DFT results

AuInTi (space group No. 216)
functional: PET-OMAD-S+D3(BJ) (machine-learned potential)
conventional cell volume (12 atoms): 236.4 Å³

GaIrLa (space group No. 109)
functional: r2SCAN
conventional cell volume (Z = 4): 270.2 Å³
volume per atom: 22.52 Å³

rock-salt CaSe
functional: PET-OMat-S (machine-learned potential)
conventional cell volume (Z = 4): 212.6 Å³

Y2GaSn2 (space group C2/m)
functional: PBEsol
conventional cell volume (Z = 2): 246.9 Å³

SeSiZr (space group No. 129)
functional: PBEsol
conventional cell volume (Z = 2): 107.9 Å³

CSnZr₂ MAX phase
functional: r2SCAN
conventional cell volume: 144.6 Å³
number of atoms in the cell: 8

F₂S₃SnSr₂ (space group No. 62)
functional: rev-vdW-DF2
conventional cell volume: 666.6 Å³
number of atoms in the cell: 32

Al₃Pd₄ (space group No. 148)
functional: r2SCAN
conventional cell volume (hexagonal axes): 601.0 Å³
number of formula units Z: 6

Cd₃S₃Te₂Zn₂ (space group No. 160)
functional: PBEsol
conventional cell volume (hexagonal axes): 778.2 Å³
number of formula units Z: 3

SrBi2O6 (space group P-31m)
functional: PBEsol
conventional cell volume (Z = 1): 143.5 Å³

LaPd₂Sb₂Sr (space group No. 164)
functional: AM05
conventional cell volume (Z = 1): 153.9 Å³
volume per atom: 25.66 Å³

C10H2F4O2S (space group P-1)
functional: r²SCAN+D3(BJ)
conventional cell volume (38 atoms): 440.0 Å³

Fe₃Lu₂Si (space group No. 194)
functional: PBE
conventional cell volume (Z = 2): 184.0 Å³
volume per atom: 15.33 Å³

Li4MgZn3As4 (space group P-43m)
functional: PET-MAD-S 1.6 (machine-learned potential)
conventional cell volume: 212.9 Å³
number of atoms in the cell: 12
volume per atom: 17.75 Å³

Cu₃Mg₃P₄ (space group No. 215)
functional: PBEsol
conventional cell volume: 174.8 Å³
number of formula units Z: 1

Cs2RbBiF6 (space group P21/c)
functional: r2SCAN
conventional cell volume: 465.8 Å³
number of formula units Z: 2

CaLu₂Se₄ (space group No. 166)
functional: HSE06+D3
conventional cell volume (hexagonal axes, Z = 3): 535.5 Å³
volume per atom: 25.50 Å³

AlClO (space group No. 59)
functional: HSE06
conventional cell volume (Z = 2): 100.2 Å³
volume per atom: 16.70 Å³

NiPt3O6 (space group Cmmm)
functional: r²SCAN+U
conventional cell volume (20 atoms): 223.2 Å³

Ge₃Se₄Sn (space group No. 65)
functional: PBE
conventional cell volume: 381.6 Å³
number of formula units Z: 2
volume per atom: 23.85 Å³

alpha-LiGaO2 (space group R-3m)
functional: PBEsol
conventional cell volume (hexagonal axes, 12 atoms): 106.3 Å³

C₃N₂OsRe₁₀ (space group No. 187)
functional: r2SCAN
conventional cell volume: 186.2 Å³
number of formula units Z: 1

In2Ga2P3Sb (space group Cm)
functional: GFN1-xTB (tight binding)
conventional cell volume (16 atoms): 403.9 Å³

W (space group Im-3m)
functional: r²SCAN+rVV10
conventional cell volume (2 atoms): 31.32 Å³

Na₃O₆SbSr₂ (space group No. 70)
functional: r2SCAN
conventional cell volume: 1322 Å³
number of formula units Z: 8

Sc2Al3InN6 (space group P1)
functional: PET-OMAD-S (machine-learned potential)
conventional cell volume: 148.8 Å³
number of atoms in the cell: 12
volume per atom: 12.40 Å³

wurtzite AlAs (space group No. 186)
functional: vdW-DF-cx
conventional cell volume (Z = 2): 92.39 Å³
volume per atom: 23.10 Å³

La₂O₂SSe (space group No. 36)
functional: SevenNet-l3i5 (machine-learned potential)
conventional cell volume (24 atoms): 487.6 Å³
volume per atom: 20.32 Å³

Co₄Ga₃Mn (space group No. 47)
functional: PBEsol
conventional cell volume: 92.24 Å³
number of atoms in the cell: 8

BiSb₂Se₄ (space group No. 63)
functional: r²SCAN+rVV10
conventional cell volume (Z = 4): 766.4 Å³

CuMgTiZn (space group No. 216)
functional: HISS
conventional cell volume (Z = 4): 243.3 Å³

C₂CrMoS₂ (space group No. 10)
functional: PBE
conventional cell volume (6 atoms): 81.06 Å³
volume per atom: 13.51 Å³